Calculated properties

With r2SCAN, we obtain for TaNb₄Mo (space group Cmmm, no. 65) a unit-cell edge length a of 3.265 angstrom, a cell length b of 13.91 angstrom, a c-axis lattice parameter of 4.636 angstrom, a mass density of 10.23 g/cm³, an average nearest-neighbour interatomic distance of 2.792 angstrom and a minimum distance from Nb to its nearest neighbors of 2.767 angstrom. Calculations on 2H-copper(I) gallium oxide with r2SCAN yield a unit-cell edge length a of 2.973 angstrom and a c-axis lattice parameter of 11.46 angstrom. Calculations on Nb₂WTiC₄ (space group R3m, no. 160) with r2SCAN yield a unit-cell edge length a of 3.118 angstrom, a c-axis lattice parameter of 30.60 angstrom, a mass density of 9.001 g/cm³, an average nearest-neighbour interatomic distance of 2.196 angstrom and a shortest interatomic distance of 2.184 angstrom. With r2SCAN+rVV10, we obtain for I_Se in Mo₂SeTe₃ (space group P2/m, no. 10) (1 in 4) a unit-cell edge length a of 6.064 angstrom, a cell length b of 3.497 angstrom, a c-axis lattice parameter of 14.03 angstrom, an average distance from the dopant site to its 3 nearest neighbors of 2.761 angstrom and a relative variation of the volume per atom of 1.546 %. With r2SCAN, we obtain for CoB (cobalt monoboride) (space group I4₁/amd, no. 141) (+1% biaxial strain in the (001) plane) a unit-cell edge length a of 2.959 angstrom, a c-axis lattice parameter of 14.14 angstrom, a mass density of 7.485 g/cm³, an average nearest-neighbour interatomic distance of 1.916 angstrom, a minimum distance from B to its nearest neighbors of 1.805 angstrom and a largest B–ligand distance in the first coordination shell of 1.805 angstrom. Measurements on unstrained CoB (Pnma) find a density of 7.32 g/cm³ (theoretical density). With HSE06, we obtain for CdZn3Se3Te (space group Pmm2) a unit-cell edge length a of 4.183 angstrom, a cell length b of 4.184 angstrom, a c-axis lattice parameter of 11.88 angstrom, a mass density of 5.377 g/cm³, an average nearest-neighbour interatomic distance of 2.531 angstrom and a minimum distance from Cd to its nearest neighbors of 2.645 angstrom. Calculations on YSc₄ (space group I4/m, no. 87) with r2SCAN yield a unit-cell edge length a of 7.456 angstrom, a c-axis lattice parameter of 4.780 angstrom, a mass density of 3.359 g/cm³, an average nearest-neighbour interatomic distance of 3.291 angstrom and a shortest interatomic distance of 3.275 angstrom. Calculations on Pd₅ZnBi (space group P4/mmm, no. 123) with r2SCAN (remark: doubtful: the k-mesh, or the interpolation on it, may be too coarse) yield a unit-cell edge length a of 3.965 angstrom and a c-axis lattice parameter of 7.628 angstrom.